Compound	Theory	Remark	Result
MgO(001) with a W(110) overlayer	r2SCAN+rVV10	this method failed a lab check: a work of adhesion's change between two substrates	separation work 0.89 J/m^2; work of adhesion (capped at twice the metal surface energy) 0.89 J/m^2; contact angle (CA) 140 deg
rhombohedral NaInS2(10-14) on orthorhombic FeP2(101)	r2SCAN+rVV10	-	ideal work of separation (W_sep) 1.10 J/m^2; shortest interfacial contact distance 2.15 angstrom; interface dipole -1.09 eV
Cmcm BaPdS2(010) on P4/nmm NdOBr(001)	r2SCAN+rVV10	-	ideal work of separation (W_sep) 0.26 J/m^2; shortest interfacial contact distance 3.48 angstrom; interface dipole -0.12 eV
cubic LuS(100) on hexagonal NbSi2(10-11)	r2SCAN+rVV10	-	ideal work of separation (W_sep) 1.94 J/m^2; shortest interfacial contact distance 2.74 angstrom; work function difference (LuS minus NbSi2) -2.65 eV